Computed values

| Formula | Space group | Case | Functional | Remark | Result | experimental value |
|---|---|---|---|---|---|---|
| Bi2CuO4 (copper bismuth oxide) | I4cm | - | r2SCAN and HSE06 | - | maximum polar-mode LO frequency ω_LO 644 cm^-1 | - |
| Zn4ZrLa | P6/mmm | - | r²SCAN | - | reflectivity for light of wavelength 450 nm 50 %; reflectivity for light of wavelength 550 nm 52 %; reflectivity for light of wavelength 633 nm 50 %; reflectivity for light of wavelength 650 nm 50 % | - |
| NiZnAgF6 | C2/c | - | r2SCAN+U and HSE06 | - | maximum polar-mode LO frequency ω_LO 513 cm^-1 | - |
| Cu2NiBa | R-3m | - | GGA-PBEsol | - | lowest zone-centre optic mode frequency (negative when imaginary) 48.89 cm^-1; phonon-limited in-plane resistivity ρ_ab at 300 K 9.084 micro-ohm cm; phonon-limited electrical resistivity ρ_c at 300 K 33.14 micro-ohm cm; λ 0.210; electronic mean free path at T = 300 K 11.30 nm | - |
| Li8Be5B6O18 | P-1 | - | r²SCAN | - | ΔE_hull 3 meV/atom; cohesive energy 5.89 eV/atom; calculated density 2.41 g/cm³ | - |
| Sc2LuS3 | P-3m1 | - | HSE06 | - | lowest zone-centre optic mode frequency (negative when imaginary) 111.1 cm^-1 | - |
| Cu2Zn0.875Mg0.125SiS4 | Pmn21 | random-alloy phase | r²SCAN | - | mean nearest-neighbour Zn–S distance 2.35 Å; mean nearest-neighbour Mg–S distance 2.44 Å | - |
| CdAl4As4S | P1 | - | DD-RSH-CAM with spin-orbit coupling | - | calculated band gap 2.6 eV | - |
| ZrCs2Br5I | I4mm | neutral missing I atom, 36-atom cell | GGA-PBEsol | - | M_tot per cell 1 μB; largest atomic spin magnetic moment 0.192 μB | - |
| Mn2Ge | P63/mmc | - | PBEsol+DMFT at 600 K with a fixed double counting | - | smaller of the magnetic-ion shares of the valence and conduction band edge states in DMFT, taken as 0 when no gap exists or a wide band sets it 0.00 %; mean persistent Mn moment (DMFT) 3.01 μB | - |
| GdC2 (gadolinium dicarbide) | I4/mmm | - | r²SCAN | - | net magnetic moment μ 0.0 Bohr magnetons per atom | - |
| ZB gallium arsenide | - | - | r²SCAN | - | B/G 1.52; speed of sound (longitudinal) 5.08 km/s; sound velocity v_T (shear mode) 3.01 km/s; average sound velocity 3.33 km/s; Debye temperature 350 K; amorphous limit of the lattice thermal conductivity 0.77 W/(m K) | longitudinal speed of sound = 5150 m/s, transverse speed of sound = 3.35 km/s (single crystal, 300 K, piezoelectrically active shear mode), Debye temperature = 344 K (cubic) |
| PbZnO2 | Pmn21 | - | r2SCAN+rVV10 | - | EFG tensor eigenvalue V_zz for Pb -30.0 ×10²¹ V/m²; asymmetry parameter of the electric field gradient at Pb 0.87; EFG tensor eigenvalue V_zz for Zn 4.31 ×10²¹ V/m²; asymmetry parameter of the electric field gradient at Zn 0.81; absolute value of eQV_zz/h at the zinc nucleus 12.7 MHz; highest zero-field quadrupole resonance frequency of the Zn nuclei 3.47 MHz | - |
| Cr2As | P4/nmm | - | r2SCAN + SOC | - | magnetocrystalline anisotropy energy per unit volume 0.40 MJ/m³; magnetocrystalline energy 0.059 meV per magnetic atom | - |
| IrYB | P-6m2 | - | r²SCAN | - | elastic constant C11 239 GPa; elastic constant C12 175 GPa; elastic constant C13 111 GPa; elastic constant C33 173 GPa; elastic constant C44 36.2 GPa | - |
| Be2Ta3 | P4/mbm | - | r²SCAN | - | electron count per formula unit in the interstitial region 0.79 | - |
| HfTi2Ni3PdAs4 | Pm | at 600 K | r²SCAN | metallic, and in good metals electrons carry most of the heat; the lattice part leaves out scattering by electrons, so may be too high | κ_L 2.2 W/(m K); lattice thermal conductivity without isotope scattering 2.2 W/(m K); κ_L at 100 nm grain size 1.7 W/(m K); lattice thermal diffusivity (D_lat) 0.85 mm²/s; heat capacity at constant volume (C_v) 2.62 MJ/(m³ K); heat-capacity-weighted mean anharmonic linewidth relative to frequency (%) 2.8 | - |
| TiSe2(0001)/Ni2Si(100) junction | - | - | r2SCAN+rVV10 | - | work of separation per unit area 1.42 J/m^2; shortest interatomic distance across the interface 2.22 Å; work function of the film minus that of the substrate 0.899 eV | - |
| Cr0.778V0.222Si2 | P6222 | random-alloy phase | r²SCAN | - | ΔH_mix 9.0 meV/atom; alloy interaction parameter 0.156 eV per shared site; net spin magnetic moment per atom 0.07 Bohr magnetons per atom; calculated density 5.06 g/cm³; deviation from Vegard's law, (V − V_Vegard)/V_Vegard 0.2 % | - |
| film of hexagonal CdSe(10-10) on La2O2Te(101) | - | - | r2SCAN+rVV10 with HSE06 band edges | - | valence band offset of the film with respect to the substrate -0.93 eV; conduction band offset of the film with respect to the substrate -2.09 eV | - |
| NbRhSrKO6 | Fddd | double counting: following, bands: pbesol, kelvin: 600 | PBEsol+DMFT at 600 K, paramagnetic | - | DMFT spectral gap in the paramagnetic state 0.0 eV; m*/m_DFT from DMFT 1.63; Sommerfeld coefficient γ per formula unit from DMFT 27.6 mJ/(mol K²); largest PM-state long-lived site magnetic moment along one axis calculated with DMFT 0.51 μB; largest single-axis instantaneous local moment from dynamical mean-field theory 1.37 μB | - |
| AlGaSbAs | R3m | conduction electrons | r2SCAN + SOC | The undoped crystal's own electrons and holes change the coefficient by 10 μV/K or more up to 10¹⁹ per cm³ at 300 K, up to 10¹⁹ at 600 K and up to 10¹⁹ at 900 K, and the second set's often at heavier doping and lower temperature too. Those values hang on the gap, and on giving electrons and holes the same relaxation time. r2SCAN usually makes a gap too narrow. HSE06 gives these bands a gap of 0.04 eV; Its coefficient falls faster with doping than any band allows, so the sums have failed | thermoelectric power at 600 K and a carrier density of 1e+18 cm⁻³ -42 μV K⁻¹; thermoelectric power at 600 K and a carrier density of 1e+19 cm⁻³ -84 μV K⁻¹; thermoelectric power at 600 K and a carrier density of 1e+20 cm⁻³ -56 μV K⁻¹ | - |
| AgY2P2O | C2/m | - | HSE06 | - | calculated band gap 0.3 eV | - |
| Pb3Sn3STe5 | Cm | -2.4% biaxial strain in the (001) plane | GGA-PBEsol | - | strain energy 11.74 meV/atom; direction-averaged in-plane stress σ_ip (positive for tension) -2.631 GPa | - |